When triclinic Co2O8P2Sr (#2) is calculated with r²SCAN+U, the second-order elastic constant C44 is 32.3 GPa, the second-order elastic constant C55 is 33.6 GPa, the second-order elastic constant C66 is 31.6 GPa, the second-order elastic constant C14 is -11.6 GPa, the second-order elastic constant C15 is -0.8 GPa and the second-order elastic constant C16 is -2.2 GPa.
We ran DFT-r2SCAN on Rb3Sr(PO4)2 (C2/m) and found that its energy above the convex hull is 44 meV/atom, its E_coh is 4.91 eV atom⁻¹ and its calculated density is 3.74 g/cm³.
When SrPuRuO6 (P-31c) is calculated with r²SCAN+U, the energy above the convex hull is 72 meV/atom and the calculated density is 6.47 g/cm³.
When tetragonal Ta-V-Cr-Ru compound TaVCrRu (#99) is calculated with DFT-r2SCAN, the softest optical mode frequency at q = 0 (negative if unstable) is 134.2 cm^-1.
We ran DFT-r2SCAN on orthorhombic Ca-Mg-Au compound Ca3MgAu3 (#63) and found that its resistivity × MFP, worst axis is 30.2 ×10⁻¹⁶ Ω m².
We ran DFT-r2SCAN on orthorhombic Mg-Pd-Au compound MgPdAu6 (#69) and found that its calculated density is 15.98 g/cm³, its energy relative to the most stable decomposition products is 20 meV/atom, its E_coh is 3.52 eV atom⁻¹ and its electronic DOS g(EF) is 0.30 per eV per atom.
We ran DFT-HSE06 on a pair made of silicon-site gallium and silicon-site arsenic in low quartz (O2Si) and found that its pairing energy (p-type limit, EF = Ev, positive if bound) is 0.33 eV, its pairing energy (EF = Ev + Eg/2, positive if bound) is 1.38 eV, its pairing energy (n-type limit, EF = Ec, positive if bound) is -0.84 eV and its pairing energy (neutral pair from neutral constituents, positive if bound) is 4.44 eV.
We ran DFT-HSE06 on monoclinic Al4NbRh2Ru4Ti (#12) and found that its mean atomic volume is 13.7 Å^3/atom.
When monoclinic LiAg2La3O6 (lithium silver lanthanum oxide) (#12) is calculated with MACE-MPA-0 (machine-learned potential), the softest optical mode frequency at q = 0 (negative if unstable) is 58.14 cm^-1.
We ran MPB, on r²SCAN with the gap of HSE06 on Ag2CdGeO4 (Pmn21) and found that its shortest wavelength with anomalous dispersion in a waveguide is 1362 nm.
We ran DFT-r2SCAN on orthorhombic AsBePSi (#24) (temp. 600 K) and found that its median heat-carrier MFP is 270 nm, its median phonon group velocity (heat-carrying modes) is 3.8 km s⁻¹ and its κ-weighted median phonon relaxation time is 67 ps.
When tetragonal Zr-Ta-Ag compound ZrTaAg (#129) is calculated with DFT-PBEsol, the B0 is 144 GPa.
When monoclinic HSSeY (#11) is calculated with MACE-MPA-0 (machine-learned potential), the highest phonon frequency at q = 0 for the cell used in the calculation is 2542 cm^-1.
We ran DFT-HSE06 on Fd-3m Ge(110) on I-42d MgSiAs2(110), fit 3 (remark: this method missed its lab check) and found that its VBO (Ge relative to MgSiAs2) is 1.04 eV and its CBO (Ge relative to MgSiAs2) is 0.00 eV.
When monoclinic CaMn2Cl6 (calcium manganese chloride) (#12) is calculated with r²SCAN+U+rVV10, the b-axis hole effective mass is 0.81 m₀, the effective hole mass 19° away from the [101] direction is 15 m₀ and the effective hole mass 36° away from the [10−1] direction is 42 m₀.
We ran DFT-r2SCAN on N substituting for C in Pb2CGe (R3m) (14.3% N) and found that its length of lattice vector a is 4.106 angstrom, its unit cell dimension c is 20.82 angstrom, its mean distance between the dopant and its 4 nearest neighbours is 2.423 angstrom and its volume change per atom is 0.498 %.